First-principles data

According to r2SCAN+rVV10 with HSE06 band edges, Te vacancy in Ag2Al2Te3Se (C2) (site 2a at 0 0.71 0, in the growth that favours it most) has a formation energy with Fermi level at valence band top (charge +2) of 1.55 eV, a formation energy with Fermi level at valence band top (charge +1) of 2.54 eV, a formation energy with Fermi level at valence band top (charge 0) of 2.28 eV, a formation energy with Fermi level at valence band top (charge -1) of 3.60 eV and a formation energy with Fermi level at valence band top (charge -2) of 5.21 eV.
At the r2SCAN with HSE06 band edges level, a Li atom occupying a Mg lattice site (Li_Mg) in triclinic Ge₂MgO₅ (P-1) (in the growth that favours it most) (remark: further charges may be stable) shows a formation energy with Fermi level at valence band top (charge 0) of 1.51 eV and a formation energy with Fermi level at valence band top (charge -1) of 2.94 eV.
According to r2SCAN with HSE06 band edges, a N atom occupying an O lattice site (N_O) in orthorhombic AgMgO₄V (Pnma) (site 8d at 0.11 0.55 0.68, in equilibrium with the phases into which the crystal would decompose) has a formation energy with Fermi level at valence band top (charge -1) of 6.23 eV.
At the r2SCAN+rVV10 with HSE06 band edges level, a F atom occupying a Te lattice site (F_Te) in tetragonal In₂Se₂Te (I4₁md) (in the growth that favours it most) shows a formation energy with Fermi level at valence band top (charge +1) of 0.43 eV, a formation energy with Fermi level at valence band top (charge 0) of 1.77 eV, a formation energy with Fermi level at valence band top (charge -1) of 2.67 eV, a formation energy with Fermi level at valence band top (charge -2) of 5.05 eV and a formation energy with Fermi level at valence band top (charge -3) of 7.48 eV.